Calculated properties

Ca3Ge3Mo2O12 [Ia-3d] by r2SCAN+U → energy above hull 0.0 meV/atom, density 4.86 g/cm³
CoV3O8 [P1] by r2SCAN+U shifted to the HSE06 gap → refractive index at 589 nm (at 21° from a) 2.60, refractive index at 589 nm (at 19° from c) 2.75, refractive index at 589 nm (at 24° from b) 3.10
Ni2BiTe (nickel bismuth telluride) [P-6m2] by r2SCAN meta-GGA → permittivity at 633 nm (ε1) -8.7, permittivity at 633 nm (ε2) 15
amorphous Si54B46 oxide by r2SCAN+rVV10 (remark: a learned potential made the glass) → mean Born charge (B) 2.24 e, mean Born charge (O) -1.56 e, mean Born charge (Si) 3.23 e